r2SCAN+rVV10 with HSE06 band edges run on Sn2CdCaSe4 in P2/m, La incorporated on the Ca sublattice (LaCa), growth conditions most conducive to defect formation finished: formation energy with Fermi level at valence band top (charge +1) = -0.04 eV, formation energy with Fermi level at valence band top (charge 0) = 0.24 eV
DFT-r2SCAN run on Au2AgNi in P4/mmm finished: sizes of spin moments (with spin-orbit coupling, Ni) = 0.51 μB
r2SCAN+rVV10 run on GaSc in Pm-3m finished: net magnetic moment = 0.00 μB/atom
DFT-r2SCAN run on Rh6CaGeAs3 in P-6m2 finished: interband ε2 (0.5 eV) = 47, interband ε2 (0.75 eV) = 39, interband ε2 (1 eV) = 25, interband ε2 (1.25 eV) = 24, interband ε2 (1.5 eV) = 24, interband ε2 (2 eV) = 20
r2SCAN+rVV10 run on ZrSe2Br2 in P-1 finished: energy above hull = 0.0 meV/atom, cohesive energy = 4.17 eV/atom, density = 4.87 g/cm³
rev-vdW-DF2 run on HfSb in Cmcm finished: formation energy = -0.55 eV/atom
DFT-r2SCAN run on Zn5MgO6 in P2 finished: lattice constant a = 4.557 Å, lattice constant b = 4.568 Å, lattice constant c = 7.204 Å
r2SCAN+rVV10 run on C7H11NO8Sr in P-1 finished: field gradient Vzz (Sr) = -2.34 ×10²¹ V/m², field gradient's asymmetry (Sr) = 0.77, quadrupole coupling size (Sr) = 17.3 MHz, highest NQR line (Sr) = 2.73 MHz, field gradient Vzz (N) = -8.52 ×10²¹ V/m², field gradient's asymmetry (N) = 0.23
r2SCAN+rVV10 run on PuNp3Na4Te8 in R-3m finished: energy above hull = 0.0 meV/atom, cohesive energy = 4.04 eV/atom, density = 6.58 g/cm³
DFT-r2SCAN run on V2SnO6 in P-31m, (10-12) surface plane, outermost layer O, subsurface half a layer of Sn and O finished: surface energy = 0.75 J/m2
DFT-PBEsol run on Cu2Ca in Imma finished: lowest optical phonon at the zone centre (negative if imaginary) = 100.9 cm⁻¹
DFT-r2SCAN run on CsLaC2O6 in C2/c finished: energy above hull = 7 meV/atom, cohesive energy = 6.00 eV/atom, density = 4.11 g/cm³
DFT-r2SCAN run on GaIr2LaSi in I4mm finished: permittivity at 633 nm (ε1) = 4.4, permittivity at 633 nm (ε2) = 18
DFT-r2SCAN run on InGd2 in P6_3/mmc finished: interband ε2 (0.5 eV) = 25, interband ε2 (0.75 eV) = 22, interband ε2 (1 eV) = 29, interband ε2 (1.25 eV) = 24, interband ε2 (1.5 eV) = 19, interband ε2 (2 eV) = 15
r2SCAN+rVV10 run on cubic NaCs2SbCl6, (111) surface plane finished: surface energy = 0.28 J/m2
DFT-HSE06 run on Al3ScAsS3 in Immm finished: formation energy = -0.80 eV/atom
r2SCAN shifted to the HSE06 gap + spin-orbit coupling run on YbHCl in P4/nmm finished: calculated onset above band gap = 0.08 eV, onset of direct absorption at 10 per μm = 2.48 eV, direct absorption at 589 nm = 0.00 per μm, efficiency of an ideal solar cell 0.5 μm thick by direct absorption = 16.4 %
DFT-r2SCAN run on Be15Cu2Ta2 in R-3m finished: volume = 9.1 Å³/atom
DFT-r2SCAN run on CsAsF4 in P2_1 (remark: signs depend on the cell's orientation) finished: ions' part of the Pockels coefficient (r22) = -1.14 pm/V, ions' part of the Pockels coefficient (r43) = 0.41 pm/V, ions' part of the Pockels coefficient (r12) = 0.62 pm/V, ions' part of the Pockels coefficient (r32) = -0.81 pm/V, ions' part of the Pockels coefficient (r41) = -0.32 pm/V, ions' part of the Pockels coefficient (r63) = -0.30 pm/V
r2SCAN+rVV10 run on amorphous In8Ga5Te87 (remark: a learned potential made the glass; its conductivities tend to be high) finished: Cahill-Pohl minimum thermal conductivity at 300 K = 0.24 W/(m K), Cahill-Pohl minimum thermal conductivity at high temperature = 0.24 W/(m K), longitudinal speed of sound = 2.24 km/s, transverse speed of sound = 1.20 km/s
r2SCAN + spin-orbit coupling run on ZrGeTe4 in Cmc2_1 (remark: The undoped crystal's own electrons and holes change the coefficient by 10 μV/K or more up to 10¹⁹ per cm³ at 600 K and up to 10¹⁹ at 900 K, and the second set's often at heavier doping and lower temperature too. Those values, of which some even have their sign reversed, hang on the gap, and on giving electrons and holes the same relaxation time. r2SCAN usually makes a gap too narrow. HSE06 gives these bands a gap of 0.62 eV) finished: undoped Seebeck coefficient with scattering by density of states (300 K) = 240 μV/K, undoped Seebeck coefficient with scattering by density of states (600 K) = 116 μV/K, undoped Seebeck coefficient with scattering by density of states (900 K) = 68 μV/K
DFT-HSE06 run on FeMg2H6 in Fm-3m finished: calculated band gap = 4.25 eV
PET-MAD-S 1.6+D3(BJ) (machine-learned potential) run on hexagonal GaS, [1-100]–[0001] shear strain: +1.2% finished: lowest optical phonon at the zone centre (negative if imaginary) = 20.68 cm⁻¹
r2SCAN with HSE06 band edges run on GaSb(001)–Y5Ge3 interface (remark: this method failed its lab check) finished: electron barrier = 0.14 eV, hole barrier = 0.40 eV